## Pu3Sn in P4mm, #99, biaxial ε_∥ = +0.5%, (100) plane
DFT (PBEsol) results
net magnetic moment: 0.00 μB/atom

## Cd2SeS in P3m1, at 300 K
r2SCAN+rVV10 results
cubic forces at classical thermal displacements percent of harmonic: 24
four phonon percent of heat carrying phonons scattering: 41
tunnelling percent of conductivity: 1

## Sr3Ge2P4 in P2_1/c, #14
r2SCAN meta-GGA results
electronic permittivity: 8.74

## FeCo3 in I4/mmm, (100) surface, 5.2 Å film
DFT (PBEsol) results
mean distance to the nearest neighbour: 2.432 Å
distance between the film's outermost nuclei: 3.468 Å
shortest distance between two atoms: 2.421 Å